Computed values

Cd(10-10)/monolayer MoSSe (S side down) by r²SCAN+rVV10 -> sheet-induced vacuum level shift -0.218 eV